DFT results

With r²SCAN, we obtain for Ba2OBr2 (Ibam) a cell volume of 636.0 Å³ and a number of formula units Z of 4.
Calculations on Ni3Mg2B (#166) with GGA-PBEsol yield a cell volume (hexagonal axes) of 205.7 Å³ and a number of atoms in the cell of 18.
With GGA-PBE, we obtain for fluorite-type Ga2Pt a cell volume (12 atoms) of 217.2 Å³.
With GGA-PBEsol, we obtain for hafnium titanate (#11) a cell volume (12 atoms) of 220.8 Å³.